DFT results

[r2SCAN with HSE06 band edges] ZnSn₂O₅ [Cmcm, #63], lithium incorporated on the zinc sublattice: transition level above valence band (+1/0) = 0.80 eV, transition level below conduction band (+1/0) = 1.94 eV, transition level above valence band (0/-1) = 0.88 eV, transition level below conduction band (0/-1) = 1.86 eV
[r²SCAN] AgGa5Se8 [C2], at 600 K: lattice thermal conductivity = 1.3 W/(m K), isotopically pure lattice thermal conductivity = 1.3 W/(m K), lattice thermal conductivity in 100 nm grains = 0.91 W/(m K), lattice thermal diffusivity = 0.78 mm²/s, isochoric heat capacity = 1.64 MJ/(m³ K), heat capacity weighted anharmonic linewidth percent of frequency = 3.3
[HSE] Sc₆BSe₅ [C2/m, #12], bromine incorporated on the selenium sublattice (site 3 of 3), 1 out of 15: substitution energy = 1.47 eV
[rev-vdW-DF2] Zr₃AlN [Cmcm, #63], tantalum incorporated on the zirconium sublattice (14-fold site), 1 out of 18 (remark: doubtful: it includes the strain energy of another functional's geometry): substitution energy = 0.78 eV